Computed values

crystal, symmetry, functional, remark, result
TiNbCN, Cm, r2SCAN meta-GGA, -, volume of the conventional unit cell (24 atoms) 250.6 Å³
Cs2NaFeF6, Fm-3m, r2SCAN meta-GGA, -, volume of the conventional unit cell 662.0 Å³; number of atoms in the cell 40
Ca2Fe3O7, P-1, r2SCAN+U, -, volume of the conventional unit cell 128.8 Å³; number of atoms in the cell 12
La2GeI2, C2/m, HSE06+D3, -, volume of the conventional unit cell 380.9 Å³; number of formula units Z 2
Ca2Mn2AsCl5, P-4m2, r2SCAN+U+rVV10, -, volume of the conventional unit cell 267.1 Å³; number of atoms in the cell 10
LiMgAs, F-43m, PET-OMat-S (machine-learned potential), -, volume of the conventional unit cell (12 atoms) 239.1 Å³
Zr2Bi, Pmmn, DFT (PBE), -, volume of the conventional unit cell 288.4 Å³; number of atoms in the cell 12; volume per atom 24.03 Å³
Au4PdSn3, Pmm2, DFT-LDA, doubtful: it relaxed to a cell whose proportions differ from the given one's by over 8%, volume of the conventional unit cell 165.1 Å³; number of atoms in the cell 8; volume per atom 20.63 Å³
Sc2AlN3, Immm, DFT (PBEsol), -, volume of the conventional unit cell (12 atoms) 123.9 Å³
La4O, Pm-3m, r2SCAN+rVV10, -, volume of the conventional unit cell 138.0 Å³; number of atoms in the cell 5
BaSrGa2H10, Imm2, DFT (PBEsol), -, volume of the conventional unit cell 344.6 Å³; number of formula units Z 2
WN2, P63/mmc, DFT (PBEsol), -, volume of the conventional unit cell (6 atoms) 56.66 Å³; volume per atom 9.443 Å³
In4Sc2Ag5Pd, I4mm, r2SCAN meta-GGA, -, volume of the conventional unit cell 474.8 Å³; number of atoms in the cell 24
AgInS2, Pna21, HSE06 hybrid DFT, -, volume of the conventional unit cell 397.3 Å³; number of atoms in the cell 16; volume per atom 24.83 Å³
Hf3VSe8, R-3m, r2SCAN+rVV10, -, volume of the conventional unit cell (hexagonal axes) 891.7 Å³; number of formula units Z 3
CuPN2, I-42d, PET-OMat-S (machine-learned potential), -, volume of the conventional unit cell 156.2 Å³; number of formula units Z 4
Sc3GaO, Pm-3m, r2SCAN meta-GGA, -, volume of the conventional unit cell 81.55 Å³; number of atoms in the cell 5
BaAgZn2Ga, Imm2, MACE-MPA-0 (machine-learned potential), -, volume of the conventional unit cell (10 atoms) 234.3 Å³; volume per atom 23.43 Å³
W3Si4O8S6, P-62m, r2SCAN+rVV10, -, volume of the conventional unit cell (21 atoms) 334.7 Å³
Nb4Si3GeSe4, I-42m, optPBE-vdW, -, volume of the conventional unit cell 465.9 Å³; number of formula units Z 2
ZrPd5Ga, P4/mmm, r2SCAN+SOC, -, volume of the conventional unit cell 112.7 Å³; number of atoms in the cell 7; volume per atom 16.09 Å³
Rb3VO4, P-43m, DFT (PBEsol), -, volume of the conventional unit cell (Z = 1) 177.6 Å³
Li2Hg2In, P4/mbm, r2SCAN meta-GGA, -, volume of the conventional unit cell 199.9 Å³; number of formula units Z 2
HfTa, P4/mmm, AM05, -, volume of the conventional unit cell (2 atoms) 38.91 Å³
K3RbTl4S4, P3m1, r2SCAN meta-GGA, -, volume of the conventional unit cell 391.8 Å³; number of atoms in the cell 12; volume per atom 32.65 Å³
La2HfN, Immm, r2SCAN+D3(BJ), -, volume of the conventional unit cell 202.9 Å³; number of formula units Z 2
CaZrTi2O7, C2, r2SCAN meta-GGA, -, volume of the conventional unit cell 309.3 Å³; number of formula units Z 2
uranium nitride chloride (UNCl), P4/nmm, PBEsol+U+D3(BJ), doubtful: it relaxed to a cell whose proportions differ from the given one's by over 8%, volume of the conventional unit cell (6 atoms) 104.5 Å³; volume per atom 17.42 Å³
Cd2SbTaAs4, Pmm2, revTPSS, -, volume of the conventional unit cell 225.5 Å³; number of formula units Z 1
BaSrCuO3, Imm2, DFT (PBE), -, volume of the conventional unit cell 197.0 Å³; number of formula units Z 2
LiPbSb, F-43m, DFT-LDA, -, volume of the conventional unit cell 355.8 Å³; number of atoms in the cell 12
Na22Ge4S9, P1, r2SCAN meta-GGA, -, volume of the conventional unit cell (Z = 1) 889.4 Å³; volume per atom 25.41 Å³